Formula  Space group  Functional  Result
Co2PtSi2  No. 127  r2SCAN meta-GGA  formation energy per atom -0.39 eV per atom
BaSr11  No. 123  r2SCAN meta-GGA  atomisation energy per atom 1.81 eV per atom; D_calc 2.62 g/cm³
Mg12Zn2In5  No. 12  r2SCAN meta-GGA  zinc 3d density of states at the Fermi energy per eV per zinc atom 0.007; indium 5s density of states at the Fermi energy per eV per indium atom 0.11; indium 5p density of states at the Fermi energy per eV per indium atom 0.49
YRh2Ga3  No. 191  PET-MAD-S 1.6 (machine-learned potential)  Hill shear modulus 61.73 GPa; modulus of elasticity (Hill average) 158.8 GPa; C11 181.3 GPa; C12 74.25 GPa; C13 93.53 GPa; C33 251.2 GPa